Computed values

According to r2SCAN, orthorhombic zirconium copper carbide Zr$_{3}$CuC (Cmcm, orthorhombic) has a modulus of rigidity of 68.3 GPa, an E-modulus of 176 GPa, a Poisson ratio (ν) of 0.29, a density of 6.75 g/cm³, a hydrostatic bulk modulus of 137 GPa and a universal elastic anisotropy (A$_{U}$) of 0.27.
At the HSE06 level, monoclinic indium gallium fluoride In$_{2}$GaF$_{5}$ (C2/c, monoclinic) shows a calculated E$_{g}$ (monolayer) of 3.83 eV.
At the r2SCAN+rVV10 level, monoclinic Br$_{2}$CdO$_{2}$Pb$_{2}$ (C2/m, monoclinic) (at 300 K) shows a phonon frequency below which 50% of the heat is carried of 35 cm-1 and a phonon frequency below which 90% of the heat is carried of 116 cm-1.
According to r2SCAN, orthorhombic silver iron selenide AgFe$_{2}$Se$_{3}$ (Pnma, orthorhombic) has a modulus of rigidity of 14 GPa and an E-modulus of 39 GPa.
According to r2SCAN, triclinic I$_{4}$O$_{12}$PdSr (P1, triclinic) has a calculated band-gap energy of 2.32 eV.
According to r2SCAN+SOC, n-type carriers in triclinic ordered Hf$_{0.75}$Zr$_{0.25}$O$_{2}$ (P1, triclinic) has an absolute Seebeck coefficient S(T = 600 K) at doping level N = 1e+18 cm⁻³ of -765 uV/K, an absolute Seebeck coefficient S(T = 600 K) at doping level N = 1e+19 cm⁻³ of -567 uV/K, an absolute Seebeck coefficient S(T = 600 K) at doping level N = 1e+20 cm⁻³ of -371 uV/K and an absolute Seebeck coefficient S(T = 600 K) at doping level N = 1e+21 cm⁻³ of -189 uV/K.
According to r2SCAN and r2SCAN+rVV10, tetragonal Ag$_{2}$CdSe$_{4}$Si (I$\bar{4}$2m, tetragonal) has a maximum polar-mode LO frequency ω$_{LO}$ of 427 cm-1.
At the r2SCAN level, cubic intermetallic ScHfNiPt (F$\bar{4}$3m, cubic) shows a number of electrons in occupied 3d states per Sc atom of 1.8, a Sc 3d-band center vs. E$_{F}$ (occupied states) of -2.84 eV, a number of electrons in occupied 5d states per Hf atom of 3.1, a Hf 5d-band center vs. E$_{F}$ (occupied states) of -3.01 eV, a number of electrons in occupied 3d states per Ni atom of 8.9 and a Ni 3d-band center vs. E$_{F}$ (occupied states) of -2.00 eV.
At the r2SCAN level, rhombohedral As$_{2}$Ba$_{2}$O$_{8}$Sr (R$\bar{3}$m, rhombohedral) (remark: doubtful: two programs disagree under PBEsol) shows a calculated band-gap energy of 5.15 eV.
At the r2SCAN+SOC level, n-type carriers in orthorhombic platinum tin selenide PtSnSe (Pca2$_{1}$, orthorhombic) (remark: The undoped crystal's own electrons and holes change the coefficient by 10 μV/K or more up to 10¹⁸ per cm³ at 600 K and up to 10¹⁹ at 900 K, and the second set's often at heavier doping and lower temperature too. Those values hang on the gap, and on giving electrons and holes the same relaxation time. r2SCAN usually makes a gap too narrow. HSE06 gives these bands a gap of 0.67 eV) shows an absolute Seebeck coefficient S(T = 300 K) at doping level N = 1e+18 cm⁻³ of -364 uV/K, an absolute Seebeck coefficient S(T = 300 K) at doping level N = 1e+19 cm⁻³ of -192 uV/K, an absolute Seebeck coefficient S(T = 300 K) at doping level N = 1e+20 cm⁻³ of -87 uV/K and an absolute Seebeck coefficient S(T = 300 K) at doping level N = 1e+21 cm⁻³ of -35 uV/K.
According to PBEsol, tetragonal manganese zinc tin nitride Mn$_{6}$ZnSnN$_{2}$ (P4/mmm, tetragonal) has an atomic volume of 10.8 A^3/atom.
At the r2SCAN shifted to the HSE06 gap level, Ra2LaCu2TaO8 (P4/mmm) shows a calculated energy difference ΔE (absorption onset minus band gap) of 0.52 eV, an energy at which direct absorption first reaches 10 per micrometre of 3.28 eV, a linear absorption coefficient (direct transitions, 589 nm) of 0.00 per μm and a photovoltaic efficiency limit of a 0.5 μm film from direct optical transitions of 3.2 %.
According to r2SCAN+rVV10, monoclinic sodium lead bromide Na$_{2}$Pb$_{3}$Br$_{8}$ (C2/m, monoclinic) has an atomic volume of 33.6 A^3/atom.
At the PET-OMat-S (machine-learned potential) level, BaAgSiGe2 (I4mm) shows a polycrystalline shear modulus in the Voigt-Reuss-Hill approximation of 27.78 GPa, a Hill-averaged Young's modulus of 71.72 GPa, a C11 of 85.02 GPa, a C12 of 47.24 GPa, a C13 of 40.45 GPa and a C33 of 87.83 GPa.
At the HSE06+SOC level, holes in Y4N2SeS2 (C2/m) shows an absolute Seebeck coefficient S(T = 600 K) at doping level N = 1e+18 cm⁻³ of 579 uV/K, an absolute Seebeck coefficient S(T = 600 K) at doping level N = 1e+19 cm⁻³ of 382 uV/K, an absolute Seebeck coefficient S(T = 600 K) at doping level N = 1e+20 cm⁻³ of 196 uV/K and an absolute Seebeck coefficient S(T = 600 K) at doping level N = 1e+21 cm⁻³ of 53 uV/K.
At the r2SCAN+rVV10 level, La4Sb2AsP (P2/m) shows a Sb 5p-band center vs. E$_{F}$ (occupied states) of -1.48 eV, a number of electrons in occupied 4s states per As atom of 1.5, an As 4s-band center vs. E$_{F}$ (occupied states) of -9.82 eV, a number of electrons in occupied 4p states per As atom of 3.9, an As 4p-band center vs. E$_{F}$ (occupied states) of -1.85 eV and a number of electrons in occupied 3p states per P atom of 4.0.